{"compound": "Pd3CdTlPb", "space_group": "#187", "method": "r2SCAN", "unit cell volume (Z = 1) [Å³]": 127.9, "volume per atom [Å³]": 21.31}
{"compound": "TlInWO6", "space_group": "#150", "method": "HSE06", "unit cell volume (27 atoms) [Å³]": 342.6}
{"compound": "Nb2Mo2CN2", "space_group": "#44", "method": "PBEsol", "unit cell volume [Å³]": 158.5, "number of atoms in the cell": 14, "volume per atom [Å³]": 11.32}
{"compound": "TiTaSiGe", "space_group": "#59", "method": "PBE", "unit cell volume (Z = 2) [Å³]": 127.6, "volume per atom [Å³]": 15.95}
{"compound": "V4Mo5", "space_group": "C2/m", "method": "r2SCAN", "unit cell volume [Å³]": 260.8, "number of atoms in the cell": 18}
{"compound": "ZnNi9O10", "space_group": "#2", "method": "r2SCAN+U", "unit cell volume [Å³]": 184.2, "number of formula units Z": 1}
{"compound": "blue gold (AuIn2)", "method": "WC", "unit cell volume [Å³]": 280.1, "number of atoms in the cell": 12}
{"compound": "K2In2S3Te", "space_group": "#5", "method": "HSE06", "unit cell volume [Å³]": 520.7, "number of formula units Z": 2}
{"compound": "CsCr3S5", "space_group": "#12", "method": "r2SCAN", "unit cell volume [Å³]": 729.0, "number of formula units Z": 4}
{"compound": "Na2HgF4", "space_group": "#55", "method": "r2SCAN", "unit cell volume [Å³]": 195.0, "number of atoms in the cell": 14, "volume per atom [Å³]": 13.93}
{"compound": "HfNbCN", "space_group": "#123", "method": "PBE", "unit cell volume (4 atoms) [Å³]": 46.19, "volume per atom [Å³]": 11.55}
{"compound": "SnSi2O6", "space_group": "#5", "method": "SevenNet-l3i5+D3(BJ) (machine-learned potential)", "unit cell volume (Z = 2) [Å³]": 250.3, "volume per atom [Å³]": 13.91}
{"compound": "ZrNb", "space_group": "#221", "method": "r2SCAN", "unit cell volume (Z = 1) [Å³]": 40.43}
{"compound": "Na2CdGeSe4", "space_group": "#82", "method": "r2SCAN+rVV10", "unit cell volume (Z = 2) [Å³]": 443.4}
{"compound": "ScZr4Mg", "space_group": "#65", "method": "PBEsol", "unit cell volume (Z = 2) [Å³]": 267.5, "volume per atom [Å³]": 22.29}
{"compound": "La4Zr3TiSi4", "space_group": "#121", "method": "r2SCAN", "unit cell volume (24 atoms) [Å³]": 589.1, "volume per atom [Å³]": 24.55}
{"compound": "SrRh2Bi2", "space_group": "#154", "method": "PBEsol", "unit cell volume [Å³]": 390.2, "number of atoms in the cell": 15}
{"compound": "Ru2HfSi", "space_group": "#225", "method": "r2SCAN", "unit cell volume [Å³]": 232.2, "number of formula units Z": 4}
{"compound": "Eu2CuAu3Sn4", "space_group": "#21", "method": "PBEsol", "unit cell volume [Å³]": 465.0, "number of atoms in the cell": 20}
{"compound": "Zn3InAlSe6", "space_group": "R3", "method": "PBEsol", "unit cell volume (hexagonal axes, 33 atoms) [Å³]": 796.1, "volume per atom [Å³]": 24.13}
{"compound": "InAlBi2", "space_group": "Amm2", "method": "r2SCAN", "unit cell volume [Å³]": 227.0, "number of atoms in the cell": 8}
{"compound": "TiLi2Al", "space_group": "#225", "method": "r2SCAN", "unit cell volume [Å³]": 235.9, "number of atoms in the cell": 16, "volume per atom [Å³]": 14.74}
{"compound": "Be4Se3O", "space_group": "#215", "method": "r2SCAN-L", "unit cell volume [Å³]": 113.3, "number of atoms in the cell": 8}
{"compound": "lawrencite (iron dichloride)", "method": "PBE", "unit cell volume (hexagonal axes) [Å³]": 222.0, "number of atoms in the cell": 9}